Crystal; Space group; Theory; Calculated band-gap energy [eV]
LuZrPt4; F-43m; PBE; 0.0